{"formula": "RbTl2NbSe4", "sg": "I-42m, tetragonal", "case": "P = 1 GPa", "xc": "hybrid DFT (HSE06)", "a-axis length [angstrom]": 7.868, "lattice constant c [angstrom]": 8.261, "crystal density [g/cm3]": 5.865, "⟨d_NN⟩ [angstrom]": 2.723, "min. Rb–1NN distance [angstrom]": 3.454, "maximum first-shell bond length around rubidium [angstrom]": 4.130}